ThSiN3 (P21/c) by hybrid DFT (HSE06) => theoretical electronic band gap 1.6 eV